DFT results

According to HSE06 hybrid DFT, tetragonal HfRh₄Zn₂Si in P4/mmm has a unit cell volume (8 atoms) of 111.1 Å³ and a volume per atom of 13.89 Å³.
According to r2SCAN+rVV10, triclinic C₁₃H₇CdNO₅ in P1̄ has a unit cell volume (54 atoms) of 537.3 Å³.